Computed values

* Y3AsS2 in P-3m1: r2SCAN bulk modulus B 92 GPa
* Li3BiO4 in Pnma: a photodiode's simulation (drift-diffusion, with HSE06's gap and AMSET on r²SCAN's bands) PD bandwidth 3.02 GHz, product of 3 dB bandwidth and QE 3.02 GHz, saturation photocurrent density 114.1 A/cm², quantum efficiency η at λ = 248 nm 100 %
* Si in Ia-3, #206, -1% biaxial strain in the (111) plane: vdW-DF2 energy relative to the unstrained structure 2.139 meV atom⁻¹, mean in-plane stress σ∥ (positive = tensile) -1.728 GPa
* BaAu2P4 (001) (Fddd) on ZnS (110) (F-43m): r²SCAN+rVV10 shortest interatomic distance across the interface 2.21 angstrom
* BaSr2CaSe4 in P2/m, #10: r2SCAN atomic volume 31.2 Å3/atom
* HgGa4As4Se in R3m, #160, point defect As_Se, in the growth that favours it most: r²SCAN+rVV10 with HSE06 band edges ΔHf (EF = E_VBM + Eg/2) 0.68 eV
* Cs(NH3)NH2 in Pnma, #62: r2SCAN electron Fröhlich parameter αe 3.04, Eb (electron polaron) 109 meV, polaron mass for electrons 0.79 m₀, effective LO phonon energy ħω_LO 35 meV
* UH8C14O6 in C2/m, #12: r²SCAN+rVV10 in-plane effective electron mass m*e,∥ 18 m₀, electron DOS mass mde 23 m₀, effective density of states at the conduction band edge at 300 K 2.7e+21 per cm³, energy offset of the second conduction band from the first 0.00 eV, hole mass 4.2 m₀, effective mass of holes within the layers 3.4 m₀